{"compound": "AlB2-type NbB2", "space_group": "P6/mmm", "system": "-0.5% uniaxial strain along [0001]", "method": "WC", "density of states within about 0.2 eV of the Fermi level [states/eV per atom]": 0.333, "mean Fermi velocity [10⁵ m/s]": 8.290, "energy relative to the unstrained cell [meV/atom]": 0.314, "uniaxial stress, positive in tension [GPa]": -1.812}
{"compound": "AlB2-type TiB2", "space_group": "P6/mmm, hexagonal", "system": "under biaxial strain of -3% in the (0001) plane", "method": "PBE", "density of states within about 0.2 eV of the Fermi level [states/eV per atom]": 0.118}
{"compound": "LaAg3B2", "space_group": "P6/mmm", "system": "on the lattice of LaRh3B2", "method": "PBE", "density of states within about 0.2 eV of the Fermi level [states/eV per atom]": 0.491}
{"compound": "WPtSi", "space_group": "F-43m, cubic", "method": "PBE", "density of states within about 0.2 eV of the Fermi level [states/eV per atom]": 1.147, "mean Fermi velocity [10⁵ m/s]": 2.890}
{"compound": "TiNbO4 (100)", "space_group": "I-4m2, tetragonal", "system": "5.9 Å thick", "method": "LDA", "density of states within about 0.2 eV of the Fermi level [states/eV per atom]": 0.407, "spin polarisation near the Fermi level [%]": 17.07, "largest spin moment on one atom [μB]": 0.242}
{"compound": "RuNiGe2", "space_group": "P4/mmm, tetragonal", "method": "LDA", "density of states within about 0.2 eV of the Fermi level [states/eV per atom]": 0.510, "mean Fermi velocity [10⁵ m/s]": 4.220}
{"compound": "Mg2AuCu3", "space_group": "R-3m", "system": "+1.5% biaxial strain in the (0001) plane, other dimensions held", "method": "PBE", "density of states within about 0.2 eV of the Fermi level [states/eV per atom]": 0.424, "energy relative to the unstrained cell [meV/atom]": 4.245, "mean in-plane stress, positive in tension [GPa]": 2.964}
{"compound": "epsilon-Ti2N", "system": "ε_[110] = +0.8%, uniaxial", "method": "LDA", "density of states within about 0.2 eV of the Fermi level [states/eV per atom]": 0.475, "energy relative to the unstrained cell [meV/atom]": 0.852, "uniaxial stress, positive in tension [GPa]": 3.197}
{"compound": "MnVO4", "space_group": "Cmmm, orthorhombic", "method": "LDA", "density of states within about 0.2 eV of the Fermi level [states/eV per atom]": 0.509, "spin polarisation near the Fermi level [%]": -33.71, "largest spin moment on one atom [μB]": 2.444}
{"compound": "VMoC", "space_group": "R3m", "method": "optB88-vdW", "density of states within about 0.2 eV of the Fermi level [states/eV per atom]": 0.794, "mean Fermi velocity [10⁵ m/s]": 3.613}
{"compound": "LaNi2P2", "space_group": "I4/mmm", "method": "LDA", "density of states within about 0.2 eV of the Fermi level [states/eV per atom]": 0.352}
{"compound": "rock-salt ScAs", "method": "PBEsol", "density of states within about 0.2 eV of the Fermi level [states/eV per atom]": 0.139, "shear modulus (Hill average) [GPa]": 57.04, "Young's modulus (Hill average) [GPa]": 142.1, "elastic constant C11 [GPa]": 214.8, "elastic constant C12 [GPa]": 32.16, "elastic constant C44 [GPa]": 41.23}